Computed values

I4/mcm V5Si3(110) on Cmcm BaPd(010) by r2SCAN+rVV10 -> separation work 1.94 J m⁻², closest atomic contact across the interface 2.42 Å, ΔΦ (V₅Si₃ relative to BaPd) 2.67 eV
PdNiGe₂ in P2₁/m, -2.4% strain applied along the [001] axis by HSE06 hybrid DFT -> volume per atom 15 A^3/atom
NbWAu₈ in Cmmm by HSE06 hybrid DFT -> calculated Eg 0.0 eV
Li₈N₂Se in I4₁md, substitutional F on the Se site by DD-RSH-CAM -> charge-state transition level (+1/0) referenced to the VBM 2.22 eV, charge-state transition level (+1/0) under the CBM 1.51 eV, charge-state transition level (0/−1) referenced to the VBM 3.06 eV, charge-state transition level (0/−1) under the CBM 0.67 eV
glaserite-type Cs₃NaMo₂O₈ by r2SCAN meta-GGA -> C11 46.2 GPa, C12 22.1 GPa, C13 8.8 GPa, C33 71.0 GPa, C44 8.6 GPa, C14 2.8 GPa
α-PbO2-type MgF₂, H interstitial, optimal growth conditions for forming the defect by r2SCAN with HSE06 band edges -> formation energy (EF = Eg/2) 1.49 eV
RhPuF₆ in R3̄ by r2SCAN shifted to the HSE06 gap -> calculated absorption onset energy minus bandgap 0.01 eV, direct absorption edge (α = 10 μm⁻¹) 2.60 eV, α_dir(589 nm) 0.00 per μm, ideal solar cell efficiency η (thickness L = 0.5 μm, direct absorption) 11.6 %
PuMgNi2As2 in P-3m1 by r2SCAN meta-GGA -> net magnetization 0.0 μB per atom
Fr₂LiAlAs₂ in Ibam by r2SCAN+rVV10 -> ΔE_hull 0.0 meV per atom, crystal density 5.83 g/cc, E_form (SOC) -0.761 eV per atom
I-42d ZnSiAs2(110) on Fd-3m Ge(110) by r2SCAN+rVV10 with HSE06 band edges -> band offset VBM(ZnSiAs₂) − VBM(Ge) -0.795 eV, band offset CBM(ZnSiAs₂) − CBM(Ge) 0.228 eV
In₃Ga₃SeTe₅ in Cm, freestanding sheet, layer number N = 1 by r2SCAN+D4 (remark: doubtful) -> surface electron affinity χ 3.6 eV
Y₆C₂Te₃S in C2/m by r2SCAN meta-GGA -> C46 14.1 GPa